Y$_{4}$PdSe$_{2}$S in P2/m, No. 10 by DFT-r2SCAN => EFG V$_{zz}$ (S) -1.19 ×10²¹ V/m², η of the EFG at S 0.80, S NQCC (absolute value) 2.00 MHz, frequency of the uppermost S NQR line 1.10 MHz
intermetallic Ca$_{5}$MgAg$_{4}$ in P4/mmm, No. 123 by DFT-r2SCAN => EFG V$_{zz}$ (Mg) -0.31 ×10²¹ V/m², η of the EFG at Mg 0.00, Mg NQCC (absolute value) 1.47 MHz, frequency of the uppermost Mg NQR line 0.440 MHz
NaMn5Br12 in C2/m by r2SCAN+U+rVV10 => EFG V$_{zz}$ (Na) 0.28 ×10²¹ V/m², η of the EFG at Na 0.69, Na NQCC (absolute value) 0.708 MHz, frequency of the uppermost Na NQR line 0.380 MHz
intermetallic RhAg$_{4}$Zn$_{5}$ in P4/mmm, No. 123 by DFT-r2SCAN => EFG V$_{zz}$ (Rh) 3.59 ×10²¹ V/m², η of the EFG at Rh 0.00